1. Fe2 Ni1 Pt1 (P4/mmm, No. 123): LAK net magnetic moment 7.08 μB per formula unit
2. S3 Se3 Ti2 V1 (P3m1, No. 156): rVV10+SOC (remark: another spin order may be lower) magnetic moment 0.79 μB per formula unit